Crystal  Space group  Theory  Result
orthorhombic NbNiB2  Pnma  r2SCAN meta-GGA  rms electron velocity at the Fermi level 3.73 10⁵ m/s; ħω_p,a 3.63 eV; Drude plasma frequency for E ∥ b 2.95 eV; Drude plasma frequency for E ∥ c 1.92 eV
cubic Sc3CCl3  I4132  r2SCAN meta-GGA  rms electron velocity at the Fermi level 2.56 10⁵ m/s; ħω_p,a 1.80 eV; Drude plasma frequency for E ∥ b 1.80 eV; Drude plasma frequency for E ∥ c 1.80 eV
orthorhombic PtGe2  Pnnm  r2SCAN meta-GGA  rms electron velocity at the Fermi level 6.06 10⁵ m/s; ħω_p,a 5.00 eV; Drude plasma frequency for E ∥ b 3.91 eV; Drude plasma frequency for E ∥ c 3.91 eV
orthorhombic Ti2Pd3  Cmcm  r2SCAN meta-GGA  rms electron velocity at the Fermi level 2.84 10⁵ m/s; ħω_p,a 2.68 eV; Drude plasma frequency for E ∥ b 3.08 eV; Drude plasma frequency for E ∥ c 3.24 eV
cubic RbBiInCl6  F-43m  r2SCAN meta-GGA  rms electron velocity at the Fermi level 6.27 10⁵ m/s; ħω_p,a 2.58 eV; Drude plasma frequency for E ∥ b 2.58 eV; Drude plasma frequency for E ∥ c 2.58 eV
Bi2Te3-type In2Te3  -  r2SCAN meta-GGA  rms electron velocity at the Fermi level 6.69 10⁵ m/s; ħω_p,a 2.49 eV; Drude plasma frequency for E ∥ b 2.49 eV; Drude plasma frequency for E ∥ c 3.37 eV; r2SCAN mean in-plane plasma frequency ω_p,∥ 2.49 eV
hexagonal TiAg2  P6/mmm  r2SCAN meta-GGA  rms electron velocity at the Fermi level 4.45 10⁵ m/s; ħω_p,a 4.21 eV; Drude plasma frequency for E ∥ b 4.21 eV; Drude plasma frequency for E ∥ c 5.72 eV